Q: What does r2SCAN with HSE06 band edges give for Li on Mg's site in Mg2GeSiN4 (Pmn21) (in the growth that favours it most) (remark: further charges may be stable)?
A: The defect formation energy of the +1 charge state for E_F at the valence band edge is 2.37 eV, the defect formation energy of the 0 charge state for E_F at the valence band edge is 2.08 eV and the defect formation energy of the -1 charge state for E_F at the valence band edge is 3.21 eV.

Task: estimate the r2SCAN with HSE06 band edges result for a Ga-on-In antisite (Ga_{In}) in luzonite-type InGa3P4 (in the growth that favours it most) (remark: Its formation energy is below zero at every Fermi level, so either the crystal takes up this defect in bulk, or a competing phase that would limit it isn't listed).
Answer: defect formation energy of the 0 charge state for E_F at the valence band edge -0.18 eV

Task: estimate the r2SCAN+rVV10 with HSE06 band edges result for interstitial Ge in orthorhombic GeS (Pnma) (in the growth that favours it most) (remark: further charges may be stable).
Answer: defect formation energy of the +4 charge state for E_F at the valence band edge 1.21 eV, defect formation energy of the +3 charge state for E_F at the valence band edge 1.53 eV, defect formation energy of the +2 charge state for E_F at the valence band edge 1.20 eV, defect formation energy of the +1 charge state for E_F at the valence band edge 1.94 eV and defect formation energy of the 0 charge state for E_F at the valence band edge 2.57 eV

Task: estimate the r2SCAN with HSE06 band edges result for a Mg-on-Ag antisite (Mg_{Ag}) in alpha-MgAgSb (site 4a at 0 0 0.25, in the growth that favours it most) (remark: further charges may be stable).
Answer: defect formation energy of the +1 charge state for E_F at the valence band edge 0.26 eV and defect formation energy of the 0 charge state for E_F at the valence band edge 0.55 eV

Task: estimate the r2SCAN with HSE06 band edges result for a substitutional vanadium impurity at the Zr site in BaZrN2 (P4/nmm) (in the growth that favours it most) (remark: further charges may be stable).
Answer: defect formation energy of the -1 charge state for E_F at the valence band edge 4.00 eV

Q: What does r2SCAN with HSE06 band edges give for a Bi vacancy (V_{Bi}) in Ag3BiCd2O6 (C2/m) (in equilibrium with the phases into which the crystal would decompose)?
A: The defect formation energy of the +1 charge state for E_F at the valence band edge is 6.10 eV, the defect formation energy of the 0 charge state for E_F at the valence band edge is 6.59 eV and the defect formation energy of the -1 charge state for E_F at the valence band edge is 7.66 eV.

Q: What does r2SCAN+rVV10 with HSE06 band edges give for the H interstitial (H_{i}) in AgIn2AsS2 (I-4m2) (in the growth that favours it most)?
A: The defect formation energy of the +1 charge state for E_F at the valence band edge is 0.52 eV, the defect formation energy of the 0 charge state for E_F at the valence band edge is 1.30 eV and the defect formation energy of the -1 charge state for E_F at the valence band edge is 2.81 eV.

Q: What does r2SCAN with HSE06 band edges give for the H interstitial (H_{i}) in Ag3AsS4 (Pmn21) (in the growth that favours it most)?
A: The defect formation energy of the +1 charge state for E_F at the valence band edge is 0.30 eV, the defect formation energy of the 0 charge state for E_F at the valence band edge is 1.56 eV and the defect formation energy of the -1 charge state for E_F at the valence band edge is 2.23 eV.

Q: What does r2SCAN with HSE06 band edges give for interstitial H in YCuS2 (Pnma) (in the growth that favours it most)?
A: The defect formation energy of the +1 charge state for E_F at the valence band edge is 0.31 eV, the defect formation energy of the 0 charge state for E_F at the valence band edge is 2.38 eV, the defect formation energy of the -1 charge state for E_F at the valence band edge is 3.59 eV, the defect formation energy of the -2 charge state for E_F at the valence band edge is 6.68 eV and the defect formation energy of the -3 charge state for E_F at the valence band edge is 9.84 eV.

Task: estimate the r2SCAN with HSE06 band edges result for Ge vacancy in Na8GeAs4 (Fd-3m) (in the growth that favours it most) (remark: further charges may be stable).
Answer: defect formation energy of the +2 charge state for E_F at the valence band edge 0.29 eV and defect formation energy of the +1 charge state for E_F at the valence band edge 0.68 eV

Q: What does r2SCAN with HSE06 band edges give for the Li interstitial (Li_{i}) in brookite TiO2 (in the growth that favours it most) (remark: further charges may be stable)?
A: The defect formation energy of the +1 charge state for E_F at the valence band edge is -3.09 eV.

Task: estimate the r2SCAN with HSE06 band edges result for interstitial Cu in bixbyite In2O3 (Ia-3) (in the growth that favours it most).
Answer: defect formation energy of the 0 charge state for E_F at the valence band edge 2.68 eV

Task: estimate the r2SCAN+rVV10 with HSE06 band edges result for S on Br's site in IrTe6Br3 (R-3c) (in equilibrium with the phases into which the crystal would decompose) (remark: further charges may be stable).
Answer: defect formation energy of the +1 charge state for E_F at the valence band edge 1.01 eV, defect formation energy of the 0 charge state for E_F at the valence band edge 0.89 eV and defect formation energy of the -1 charge state for E_F at the valence band edge 1.45 eV

Q: What does r2SCAN with HSE06 band edges give for a substitutional C impurity at the O site (C_{O}) in wolframite-type ZnWO4 (site 4g at 0.28 0.39 0.06, in the growth that favours it most) (remark: further charges may be stable)?
A: The defect formation energy of the +4 charge state for E_F at the valence band edge is -5.55 eV, the defect formation energy of the +1 charge state for E_F at the valence band edge is 1.82 eV, the defect formation energy of the 0 charge state for E_F at the valence band edge is 4.59 eV and the defect formation energy of the -1 charge state for E_F at the valence band edge is 7.42 eV.

Q: What does r2SCAN+rVV10 with HSE06 band edges give for a substitutional S impurity at the Se site (S_{Se}) in In6Se7 (P21/m) (site 2e at 0.16 0.25 0.49, in the growth that favours it most)?
A: The defect formation energy of the 0 charge state for E_F at the valence band edge is 0.08 eV.

Task: estimate the r2SCAN+rVV10 with HSE06 band edges result for an O vacancy (V_{O}) in Tl2Pb(SeO4)2 (R-3m) (site 6c at 0 0 0.32, in equilibrium with the phases into which the crystal would decompose) (remark: further charges may be stable; The perfect crystal gains by a distortion that a defect or a carrier set off in another calculation, so it is probably unstable at 0 K, and these numbers are for the undistorted form).
Answer: defect formation energy of the +2 charge state for E_F at the valence band edge -1.91 eV, defect formation energy of the +1 charge state for E_F at the valence band edge -0.33 eV and defect formation energy of the 0 charge state for E_F at the valence band edge -0.05 eV